DFT results

Formula & Symmetry & System & Method & Remark & Highest zone-center phonon frequency [cm⁻¹] \\
\hline
NaGeSb & P3m1 & - & PET-MAD-S 1.6+D3(BJ) (machine-learned potential) & without LO-TO splitting & 220 \\
Pt2S3Te & P3m1 & +3% biaxial strain in the (0001) plane & r2SCAN+D3(BJ) & without LO-TO splitting & 315 \\
TiTaAl2 & P2/m & - & HSE06 & without LO-TO splitting & 338 \\
In2Se & R-3m & - & PET-MAD-S 1.6 (machine-learned potential) & without LO-TO splitting & 144 \\